Calculated properties

Crystal, Symmetry, Method, Result
Pa3SiN6, Cmc21, r²SCAN, m_e*[001] 4.0 mₑ; b-axis electron effective mass 6.7 mₑ; a-axis electron effective mass 8.7 mₑ
CeLa3Tl4Se8, No. 166, r2SCAN+rVV10, in-plane (ab) electron effective mass 6.6 mₑ; m_e*[001] 32 mₑ
SrAl2Br8, P2/c, r2SCAN+rVV10, m_e*[001] 0.33 mₑ; b-axis electron effective mass 0.40 mₑ; electron effective mass m* parallel to the reciprocal axis a* 0.79 mₑ
ULa2Cs2S6, No. 12, r2SCAN+rVV10, a-axis electron effective mass 4.1 mₑ; b-axis electron effective mass 5.6 mₑ
hexagonal Li3P, P63/mmc, r²SCAN, in-plane (ab) electron effective mass 0.37 mₑ; m_e*[001] 0.25 mₑ
V2O3F, Cmcm, r2SCAN+U, a-axis electron effective mass 9.8 mₑ; b-axis electron effective mass 12 mₑ; m_e*[001] 15 mₑ
UBe2CsF8, No. 155, r2SCAN+U, in-plane (ab) electron effective mass 2.6 mₑ; m_e*[001] 3.4 mₑ
C12H16CaCl2N4O4, No. 15, r2SCAN+rVV10, m_e*[001] 7.1 mₑ; b-axis electron effective mass 18 mₑ
Cs2CrCl5·4H2O, No. 15, r2SCAN+U, m_e* at 16° from the (100) plane normal 6.3 mₑ; b-axis electron effective mass 17 mₑ
CoBa3O5, No. 140, r2SCAN+U, in-plane (ab) electron effective mass 4.6 mₑ
Hg2In2PaI6, C2/m, r2SCAN+rVV10, m_e* at 8° from the (100) plane normal 10 mₑ; effective electron mass at 8° to the c direction 19 mₑ
AgK3O2, No. 58, r²SCAN, b-axis electron effective mass 0.81 mₑ; a-axis electron effective mass 1.1 mₑ; m_e*[001] 1.1 mₑ
RbBaNpS4, I4mm, r2SCAN+rVV10, in-plane (ab) electron effective mass 4.5 mₑ; m_e*[001] 43 mₑ
Ti8O15, No. 1, r2SCAN+U, electron effective mass m_e* (13° off the b-axis) 3.8 mₑ; conduction-band effective mass at 6° from the a axis 4.7 mₑ; electron effective mass perpendicular to the ab plane 10 mₑ
MnN2H6Br2, No. 12, r2SCAN+U+rVV10, electron effective mass at 5° from the normal to the ab plane 0.35 mₑ; b-axis electron effective mass 0.36 mₑ; conduction-band effective mass at 5° from the a axis 0.40 mₑ
LuLiP2S6, No. 15, r2SCAN+rVV10, b-axis electron effective mass 0.77 mₑ; a-axis electron effective mass 0.95 mₑ; electron effective mass perpendicular to the ab plane 5.1 mₑ
TaK2CsPo4, No. 121, r2SCAN+rVV10, in-plane (ab) electron effective mass 1.1 mₑ; m_e*[001] 0.56 mₑ
RbVBP2O9H, No. 14, r2SCAN+U, m_e*[001] 8.3 mₑ; b-axis electron effective mass 33 mₑ
C10H10N4S, No. 2, r2SCAN+rVV10, electron mass 27° off the [110] direction 1.8 mₑ; electron mass 28° off the [1−10] direction 3.6 mₑ; electron mass 7° off the [011] direction 4.8 mₑ
Bi4GeS7, No. 164, r2SCAN+rVV10, in-plane (ab) electron effective mass 0.18 mₑ; m_e*[001] 49 mₑ
Cs2HI, No. 166, r2SCAN+rVV10, in-plane (ab) electron effective mass 0.62 mₑ; m_e*[001] 0.46 mₑ
CdBaSbF, No. 129, r2SCAN+rVV10, in-plane (ab) electron effective mass 0.14 mₑ; m_e*[001] 2.8 mₑ
NaPF6·H2O, No. 52, r²SCAN, a-axis electron effective mass 0.60 mₑ; m_e*[001] 0.62 mₑ; b-axis electron effective mass 0.64 mₑ
Rb2Y2HfS6, C2/m, r2SCAN+rVV10, b-axis electron effective mass 0.40 mₑ; m_e* at 20° from the (100) plane normal 0.85 mₑ; effective electron mass at 20° to the c direction 1.7 mₑ
LiHgRhF6, P-31c, r²SCAN, in-plane (ab) electron effective mass 4.2 mₑ; m_e*[001] 1.1 mₑ
Li4Ta3NbO12, R3, r²SCAN, in-plane (ab) electron effective mass 3.4 mₑ; m_e*[001] 1.3 mₑ
SnCa2S3, No. 164, r²SCAN, in-plane (ab) electron effective mass 0.34 mₑ; m_e*[001] 1.3 mₑ
Ca5Sn2Te2, Cmce, r2SCAN+rVV10, m_e*[001] 0.55 mₑ; b-axis electron effective mass 0.65 mₑ; a-axis electron effective mass 9.7 mₑ
Ag4CuF6, P4/mnc, r²SCAN, in-plane (ab) electron effective mass 0.51 mₑ; m_e*[001] 0.68 mₑ
wadsleyite-type cobalt orthosilicate, -, r2SCAN+U, a-axis electron effective mass 5.6 mₑ; m_e*[001] 26 mₑ
RuMg2CaH8, No. 164, r²SCAN, in-plane (ab) electron effective mass 0.74 mₑ; m_e*[001] 0.60 mₑ
C6H6NO6PZn, No. 11, r2SCAN+rVV10, electron mass 5° off the [101] direction 9.1 mₑ; b-axis electron effective mass 9.9 mₑ